DFT results

PBEsol run on V2CP2 [P63/mmc] finished: volume of the unit cell = 119.9 Å³, number of formula units Z = 2
PET-OMat-S (machine-learned potential) run on trigonal Ga3N2P [P3m1] finished: unit cell volume = 173.3 Å³, number of formula units Z = 2, volume per atom = 14.44 Å³
r²SCAN0 run on Cs2LiF3 [Cmcm] finished: unit cell volume = 508.8 Å³, number of formula units Z = 4, volume per atom = 21.20 Å³
HSE06+D3 run on monoclinic C4H4O2 [P21] finished: volume of the conventional unit cell (20 atoms) = 204.1 Å³, volume per atom = 10.20 Å³
r2SCAN run on monoclinic ZnIn2Ga6 [P2/m] finished: cell volume V = 176.8 Å³, number of formula units Z = 1
PBEsol run on Ba3HfZrTiO9 [P3m1] finished: cell volume = 206.8 Å³, number of formula units Z = 1, volume per atom = 13.78 Å³
MACE-MPA-0 (machine-learned potential) run on trigonal IrCo2 [P-3m1] (remark: not the ground state) finished: cell volume V (Z = 1) = 37.34 Å³
r2SCAN run on monoclinic Y2OS2 [P21/c] finished: cell volume (20 atoms) = 386.4 Å³
PET-MAD-S 1.6 (machine-learned potential) run on orthorhombic In5P2Sb3 [Imm2] finished: conventional cell volume = 617.8 Å³, number of formula units Z = 2, volume per atom = 30.89 Å³
r²SCAN+U run on rhombohedral NiV2O6 [R3] finished: cell volume V (hexagonal axes, Z = 3) = 288.4 Å³
PBEsol run on Ru5PtAl6 [C2/m] (remark: doubtful: it relaxed to a cell whose proportions differ from the given one's by over 8%) finished: cell volume V (Z = 2) = 318.3 Å³, volume per atom = 13.26 Å³
AM05 run on cubic Mg2Si finished: cell volume (12 atoms) = 253.6 Å³
r²SCAN+rVV10 run on LiBaInS3 [Imm2] finished: unit cell volume = 281.4 Å³, number of atoms in the cell = 12
r2SCAN run on HgBeAl2Te5 [P1] finished: cell volume V = 274.2 Å³, number of formula units Z = 1
PBEsol run on monoclinic Fe5Co2 [C2/m] finished: unit cell volume (14 atoms) = 154.5 Å³, volume per atom = 11.03 Å³
HSE06 run on LiAlO2 [I41/amd] finished: unit cell volume (16 atoms) = 123.8 Å³, volume per atom = 7.740 Å³
PBEsol run on cubic HfTi3N4 [Pm-3m] finished: unit cell volume = 79.32 Å³, number of formula units Z = 1
PBEsol run on tetragonal Ba2AgCu [P4/mmm] finished: conventional cell volume = 119.9 Å³, number of atoms in the cell = 4, volume per atom = 29.98 Å³
r2SCAN run on CoAu5Al2Bi2 [P3m1] finished: volume of the conventional unit cell = 210.3 Å³, number of formula units Z = 1, volume per atom = 21.03 Å³
MACE-MPA-0 (machine-learned potential) run on tetragonal Sr2ZrTiO6 [P4mm] finished: unit-cell volume (10 atoms) = 136.9 Å³, volume per atom = 13.69 Å³
r2SCAN run on orthorhombic MgGa2SnN4 [Pmn21] finished: unit cell volume = 201.1 Å³, number of formula units Z = 2
PET-OMAD-S (machine-learned potential) run on L12 Pt3Zn finished: volume of the conventional unit cell (4 atoms) = 58.08 Å³
r2SCAN run on Ag2AsHSe4 [P1] finished: unit cell volume = 188.3 Å³, number of atoms in the cell = 8
MACE-MPA-0 (machine-learned potential) run on orthorhombic LiNO2 [Amm2] finished: cell volume (8 atoms) = 96.48 Å³
r²SCAN+U run on monoclinic Fr2WF7 [C2/c] finished: conventional cell volume = 786.0 Å³, number of formula units Z = 4
r²SCAN+rVV10 run on Cu2CdTiS4 [I-42m] finished: unit cell volume = 318.0 Å³, number of atoms in the cell = 16
PET-OMAD-S (machine-learned potential) run on famatinite-type Cu3AsSe4 finished: unit cell volume = 334.7 Å³, number of atoms in the cell = 16, volume per atom = 20.92 Å³
MACE-MPA-0 (machine-learned potential) run on trigonal PtIr2 [P-3m1] finished: cell volume V = 44.25 Å³, number of formula units Z = 1
r²SCAN+rVV10 run on PbSnO3 [R-3c] finished: cell volume (hexagonal axes, 30 atoms) = 403.2 Å³
PBE run on face-centered cubic Au finished: cell volume = 71.98 Å³, number of atoms in the cell = 4
r²SCAN+rVV10 run on tetragonal YBiO2Br2 [P4mm] finished: unit cell volume = 122.1 Å³, number of formula units Z = 1
PET-OMAD-S (machine-learned potential) run on cubic Y2CdAg [Fm-3m] finished: cell volume V = 384.2 Å³, number of atoms in the cell = 16